Simulation summary

Formula, Symmetry, Functional, Result
ScHf₂Pd₃, "P4/mmm, #123", DFT (r2SCAN), field gradient Vzz (Sc) -0.96 ×10²¹ V/m²; field gradient's asymmetry (Sc) 0.00; quadrupole coupling size (Sc) 5.10 MHz; highest NQR line (Sc) 1.09 MHz; field gradient Vzz (Hf) 1.85 ×10²¹ V/m²; field gradient's asymmetry (Hf) 0.00
Ti4CN3, P2/c, DFT (r2SCAN), field gradient Vzz (C) -0.07 ×10²¹ V/m²; field gradient's asymmetry (C) 0.20
CaMnF₅, "C2/c, #15", r2SCAN+U, field gradient Vzz (Ca) 1.08 ×10²¹ V/m²; field gradient's asymmetry (Ca) 0.88; quadrupole coupling size (Ca) 1.06 MHz; highest NQR line (Ca) 0.209 MHz; field gradient Vzz (Mn) -6.85 ×10²¹ V/m²; field gradient's asymmetry (Mn) 0.72
YTaCo2, P4/mmm, DFT (r2SCAN), field gradient Vzz (Y) -8.43 ×10²¹ V/m²; field gradient's asymmetry (Y) 0.00; field gradient Vzz (Ta) 15.1 ×10²¹ V/m²; field gradient's asymmetry (Ta) 0.00; quadrupole coupling size (Ta) 1156 MHz; highest NQR line (Ta) 248 MHz
CsK₂Al₃F₁₂, "R3̄m, #166", DFT (r2SCAN), field gradient Vzz (Cs) -0.41 ×10²¹ V/m²; field gradient's asymmetry (Cs) 0.00; quadrupole coupling size (Cs) 0.034 MHz; highest NQR line (Cs) 0.007 MHz; field gradient Vzz (K) -2.40 ×10²¹ V/m²; field gradient's asymmetry (K) 0.00
CaMg₂Ga₂, "I4/mmm, #139", DFT (r2SCAN), field gradient Vzz (Ca) 1.11 ×10²¹ V/m²; field gradient's asymmetry (Ca) 0.00; quadrupole coupling size (Ca) 1.09 MHz; highest NQR line (Ca) 0.235 MHz; field gradient Vzz (Mg) -0.62 ×10²¹ V/m²; field gradient's asymmetry (Mg) 0.00
Sr₃Pd₃Ga, "C2/m, #12", DFT (r2SCAN), field gradient Vzz (Ga) 3.09 ×10²¹ V/m²; field gradient's asymmetry (Ga) 0.25; quadrupole coupling size (Ga) 12.8 MHz; highest NQR line (Ga) 6.46 MHz
C₆H₁₀Cl₂CuN₁₄, "P2₁/c, #14", r2SCAN+rVV10, field gradient Vzz (Cu) -10.1 ×10²¹ V/m²; field gradient's asymmetry (Cu) 0.03; quadrupole coupling size (Cu) 53.8 MHz; highest NQR line (Cu) 26.9 MHz; field gradient Vzz (Cl) 13.0 ×10²¹ V/m²; field gradient's asymmetry (Cl) 0.05